DFT results

r²SCAN gives rhombohedral barium bismuth oxide (under biaxial strain of +2.25% in the (11$\bar{2}$0) plane, other dimensions fixed) a mean in-plane stress, positive in tension of 5.168 GPa.